DFT results

Crystal; Space group; Method; Remark; Result
As2O3; P6_3mc, #186; PET-OMAD-S (machine-learned potential); -; volume of the conventional unit cell (Z = 4) 247.7 Å³
ullmannite-type IrSbSe; -; PET-MAD-S 1.6 (machine-learned potential); -; "cell volume 243.7 Å³; number of atoms in the cell 12; volume per atom 20.31 Å³"
La2YLuO6; R3, #146; DFT-PBEsol; -; "unit cell volume (hexagonal axes) 462.9 Å³; number of formula units Z 3; volume per atom 15.43 Å³"
Zr2V3Mn; R-3m; PET-OMat-S (machine-learned potential); -; "unit cell volume (hexagonal axes, 18 atoms) 287.6 Å³; volume per atom 15.98 Å³"
AlCo6P4; P-6m2, #187; DFT-HSE06; -; "unit-cell volume 118.3 Å³; number of formula units Z 1"
La2IrGa7; P-4m2, #115; DFT-r2SCAN; -; "conventional cell volume (Z = 1) 197.3 Å³; volume per atom 19.73 Å³"
Bi2Te3-type In2Te3; R-3m; r²SCAN+rVV10; -; "unit cell volume (hexagonal axes) 464.1 Å³; number of atoms in the cell 15"
ZrNiSi; P4/nmm, #129; SCAN; -; "unit cell volume 89.84 Å³; number of formula units Z 2; volume per atom 14.97 Å³"
Ba2TiSnO6; Amm2, #38; DFT-r2SCAN; -; "conventional cell volume 272.4 Å³; number of atoms in the cell 20"
LiY5Mo2O12; Cm; r²SCAN+U; -; "unit cell volume 507.6 Å³; number of atoms in the cell 40; volume per atom 12.69 Å³"
TiNi2P2; P-3m1; DFT-PBEsol; -; "cell volume 64.98 Å³; number of atoms in the cell 5"
VSb3(PO4)6; R3; r²SCAN+U; -; "cell volume (hexagonal axes, Z = 3) 1336 Å³; volume per atom 13.10 Å³"
Mn4Co5; I4/mmm; DFT-PBEsol; -; unit cell volume (18 atoms) 197.0 Å³
ScZrIn2; Pmmm, #47; DFT-r2SCAN; -; "cell volume 88.40 Å³; number of atoms in the cell 4"
scheelite-type CaMoO4; I41/a; SCAN; -; "unit-cell volume 308.6 Å³; number of formula units Z 4"
InAl2NP2; P3m1, #156; DFT-PBEsol; -; "conventional cell volume 220.3 Å³; number of formula units Z 2; volume per atom 18.36 Å³"
PaOF3; R-3c, #167; DFT-r2SCAN; -; "cell volume (hexagonal axes) 381.6 Å³; number of atoms in the cell 30"
Pt3Sn2; Cmcm, #63; DFT-r2SCAN; -; conventional cell volume (Z = 4) 377.8 Å³
RbIF; I4/mmm; DFT (LDA); -; cell volume (Z = 4) 328.6 Å³
Ba2SiS4; Ama2, #40; DFT-PBEsol; -; "conventional cell volume 767.2 Å³; number of formula units Z 4; volume per atom 27.40 Å³"
TiWC; Cm, #8; DFT-r2SCAN; -; volume of the unit cell (Z = 6) 225.3 Å³
BaPdBi2; Cmcm, #63; DFT-HSE06; -; unit cell volume (Z = 4) 492.7 Å³
SbRuO3; R3c, #161; HISS; doubtful: it relaxed to a cell whose proportions differ from the given one's by over 8%; "unit cell volume (hexagonal axes) 362.9 Å³; number of atoms in the cell 30"
InGaSTe; P3m1, #156; HSE06+D3(BJ); -; "unit-cell volume 107.5 Å³; number of atoms in the cell 4; volume per atom 26.88 Å³"